Task: estimate the PBE result for Ni$_9$Li$_4$B$_6$ in C222.
Answer: unit cell volume 357.6 Å³ and number of formula units Z 2

Task: estimate the MACE-MPA-0 (machine-learned potential) result for Ga$_2$InNi$_6$Mn$_3$ in P$\bar{3}$m1.
Answer: cell volume (Z = 1) 154.7 Å³

Q: What does PET-MAD-S 1.6 (machine-learned potential) give for KNaSn2Bi2 in P4mm?
A: The unit cell volume (6 atoms) is 224.9 Å³ and the volume per atom is 37.49 Å³.

Task: estimate the MACE-MPA-0 (machine-learned potential) result for MoZr$_4$W$_3$Si$_8$ in Pm.
Answer: cell volume V 255.2 Å³, number of formula units Z 1 and volume per atom 15.95 Å³

Task: estimate the r2SCAN result for GeC$_2$N$_4$ in Pn$\bar{3}$m.
Answer: cell volume 322.6 Å³ and number of formula units Z 2

Q: What does LDA give for KZn2BO3Cl2 in R32?
A: The unit-cell volume (hexagonal axes, Z = 3) is 523.6 Å³.

Task: estimate the r2SCAN result for Ga$_4$InN$_2$As$_3$ in R3m.
Answer: cell volume (hexagonal axes, 30 atoms) 567.9 Å³ and volume per atom 18.93 Å³

Q: What does PBE+D3(BJ) give for barium disilicide in P6/mmm?
A: The unit cell volume is 73.17 Å³ and the number of atoms in the cell is 3.

Task: estimate the MACE-MPA-0 (machine-learned potential) result for V$_3$TaTi$_2$C$_4$ in P$\bar{3}$m1.
Answer: unit-cell volume 117.6 Å³ and number of formula units Z 1

Task: estimate the r2SCAN+rVV10 result for Cs4La3ErS8 in R-3m.
Answer: unit cell volume (hexagonal axes) 1498 Å³, number of formula units Z 3 and volume per atom 31.20 Å³

Q: What does PBEsol give for Mg4RuAu3 in P4/mmm?
A: The unit cell volume (Z = 1) is 133.1 Å³.

Task: estimate the r2SCAN result for CoMg$_2$Cs$_2$Sb$_3$O$_{12}$ in P$\bar{1}$.
Answer: cell volume 617.2 Å³ and number of atoms in the cell 40